GGA-PBEsol run on Au₂SnBi (space group P6̄m2) finished: unit-cell volume = 95.70 Å³, number of atoms in the cell = 4
rev-vdW-DF2 run on SrCu₄As₂ (space group R3̄m) finished: cell volume (hexagonal axes) = 355.9 Å³, number of formula units Z = 3, volume per atom = 16.95 Å³
PET-OMAD-S (machine-learned potential) run on Pd2AuBi (space group Fm-3m) finished: cell volume V = 283.2 Å³, number of atoms in the cell = 16
r²SCAN+rVV10 run on KYCdBr6 (space group P-31c) finished: unit cell volume (Z = 2) = 616.1 Å³, volume per atom = 34.23 Å³
r²SCAN run on SmPtCu₄ (space group F4̄3m) finished: conventional cell volume (24 atoms) = 349.9 Å³
r²SCAN run on NiPtGe₄ (space group P2₁2₁2) finished: conventional cell volume = 199.2 Å³, number of atoms in the cell = 12, volume per atom = 16.60 Å³
GGA-PBEsol run on CaMgAgN (space group F4̄3m) finished: unit cell volume (16 atoms) = 268.5 Å³, volume per atom = 16.78 Å³
r²SCAN+D3(BJ) run on TiMo₄S₈Se₂ (space group Cm) finished: unit cell volume = 553.7 Å³, number of atoms in the cell = 30, volume per atom = 18.46 Å³
optPBE-vdW run on ZrSnSe₄ (space group Imm2) finished: cell volume = 332.4 Å³, number of atoms in the cell = 12, volume per atom = 27.70 Å³
PET-OMAD-S (machine-learned potential) run on BaSr₂Al₃Si₃H₃ (space group R3) finished: volume of the conventional unit cell (hexagonal axes) = 686.3 Å³, number of formula units Z = 3
r²SCAN run on Nb₃WMo₄ (space group P4/mmm) finished: unit cell volume (8 atoms) = 131.6 Å³, volume per atom = 16.45 Å³
GGA-PBEsol run on B20 PtAl (space group P2₁3) finished: unit cell volume = 115.4 Å³, number of formula units Z = 4
r²SCAN run on Tl2Ce2O7 (space group Fd-3m) finished: cell volume V = 1307 Å³, number of atoms in the cell = 88
r²SCAN run on quadruple perovskite PrCu3Mn4O12 (space group Im-3) finished: unit-cell volume = 386.4 Å³, number of atoms in the cell = 40
GGA-PBEsol run on Cu₂MnSn (space group Ama2) (remark: not the ground state) finished: unit-cell volume (Z = 4) = 223.2 Å³, volume per atom = 13.95 Å³
SevenNet-0 (machine-learned potential) run on Cs₂TlGaCl₆ (space group Fm3̄m) finished: conventional cell volume = 1324 Å³, number of atoms in the cell = 40
GGA-PBEsol run on RuPt2 (space group I4/mmm) finished: cell volume = 88.17 Å³, number of formula units Z = 2
r²SCAN+rVV10 run on Sr₂TeCl₂ (space group P3̄m1) finished: volume of the conventional unit cell = 158.7 Å³, number of formula units Z = 1
r²SCAN run on HgOs2O6 (space group Fd-3m) finished: volume of the conventional unit cell = 1022 Å³, number of formula units Z = 8
r²SCAN run on NaLiWO₄ (space group Imma) finished: unit-cell volume = 341.0 Å³, number of formula units Z = 4
r²SCAN run on Al5P3Sb2 (space group R3m) finished: cell volume V (hexagonal axes, 30 atoms) = 715.9 Å³
MACE-MPA-0 (machine-learned potential) run on AgCrTe₂ (space group R3̄m) finished: unit-cell volume (hexagonal axes) = 341.3 Å³, number of atoms in the cell = 12, volume per atom = 28.44 Å³
GGA-PBEsol run on CrPt₃As₂ (space group Ibam) (remark: not the ground state) finished: unit cell volume (24 atoms) = 372.6 Å³
HSE06 run on cubic pyrochlore Ca₂Os₂O₇ finished: volume of the conventional unit cell (88 atoms) = 1071 Å³